At the r²SCAN level, tetragonal iron hemiboride shows a total spin moment of 4.58 μB/formula unit.

According to r2SCAN+rVV10, monoclinic Bi2OS2 (No. 12) has a net magnetic moment per f.u. of 0.00 μ_B.

According to r²SCAN, orthorhombic ScNi4Si3 (No. 36) has a total spin moment of 0.00 μB/formula unit.

According to r2SCAN+U, monoclinic Li2Cr(AsO4)(CO3) (No. 11) has a net magnetisation of 0.00 μB per formula unit.

At the r²SCAN level, orthorhombic Nb3VCo2Ni2Sn4 (No. 35) shows a net moment of 1.9 μB/formula unit.

According to r²SCAN, rhombohedral Hf2NbMn3 (No. 166) (remark: another spin order may be lower) has a magnetic moment per formula unit of 4.12 μB.

At the r²SCAN level, Ca2YC6 (Immm) shows a magnetic moment per formula unit of 0.00 μB.

According to r²SCAN, hexagonal MnNb3S6 (No. 182) has a net magnetic moment of 4.29 μB per formula unit.

At the r²SCAN level, TaCoGa2 (P4/mmm) shows a net magnetic moment per f.u. of 0.00 μ_B.

At the r2SCAN+rVV10 level, monoclinic CdAlSiP3 (No. 4) shows a total spin moment of 0.00 μB/formula unit.

According to v2-sregTM, monoclinic Hf2TiVTe8 (No. 12) (remark: another spin order may be lower) has a net magnetic moment per f.u. of 1.42 μ_B.

At the GAM level, monoclinic BaCaRu3O10 (No. 8) (remark: another spin order may be lower) shows a total spin moment of 1.86 μB/formula unit.